DFT-r2SCAN run on ordered La3Mg0.5Zn0.5 [I4/mmm] finished: plasma frequency = 2.88 eV, rms Fermi velocity = 3.88 ×10⁵ m/s, resistivity times mean free path = 24.6 ×10⁻¹⁶ Ω m², lowest plasma frequency = 1.53 eV, highest plasma frequency = 3.36 eV, resistivity times mean free path along best axis = 18.2 ×10⁻¹⁶ Ω m²
DFT-r2SCAN run on Sr3Ga2Al [P21/c] finished: mean Bader charge (Sr) = 1.22 e, mean Bader charge (Ga) = -1.57 e, mean Bader charge (Al) = -0.52 e
DFT-r2SCAN run on WZn2CaN4 [Pmn2_1] finished: vibrational free energy (50 K) = 67 meV/atom, vibrational free energy (100 K) = 65 meV/atom, vibrational free energy (200 K) = 54 meV/atom, vibrational free energy (298 K) = 36 meV/atom, vibrational free energy (600 K) = -55 meV/atom, vibrational free energy (1000 K) = -231 meV/atom
DFT-r2SCAN run on CuPd2Zr3 [P4/mmm] finished: mean Bader basin volume (Zr) = 15.0 Å³, mean Bader basin volume (Pd) = 22.5 Å³, mean Bader basin volume (Cu) = 18.7 Å³
r²SCAN+U run on Pd2NiK2O6 [C2/m] finished: volume = 13 Å³ per atom
r²SCAN+rVV10 run on TiN(001) on VC(001) (rock salt structure) finished: work of separation = 1.49 J/m², work of adhesion (at most twice the metal's surface energy) = 1.49 J/m², contact angle = 99.6 degrees, spacing = 2.48 Å
DFT-PBEsol run on Tl2PdF6 [Fm-3m], [110] axis strained uniaxially by -2.25% (remark: doubtful: two programs disagree under PBEsol) finished: static dielectric constant = 15
DFT-HSE06 run on Mg2SrSb2 [P-3m1] finished: calculated least direct gap = 2.20 eV, calculated band gap with spin-orbit coupling = 1.28 eV
r²SCAN+U run on NiZn2Na3F9 [P-3m1] finished: distance to the next valence band of its spin = 0.21 eV
DFT-r2SCAN run on Pt7Lu6Na [R-3], (14-50)-oriented surface finished: work function = 3.5 eV
r²SCAN+U run on Na2NpF8 [I4/mmm] finished: electrons per atom (filled shells, Np 6d) = 1.3, band centre from the valence band top (filled shells, Np 6d) = -3.78 eV, electrons per atom (filled shells, Np 5f) = 3.2, band centre from the valence band top (filled shells, Np 5f) = -2.11 eV, electrons per atom (filled shells, F 2p) = 5.4, band centre from the valence band top (filled shells, F 2p) = -2.30 eV
DFT-HSE06 run on Nb3W4 [I4/mmm] finished: lowest optical phonon at the zone centre (negative if imaginary) = 63.00 cm⁻¹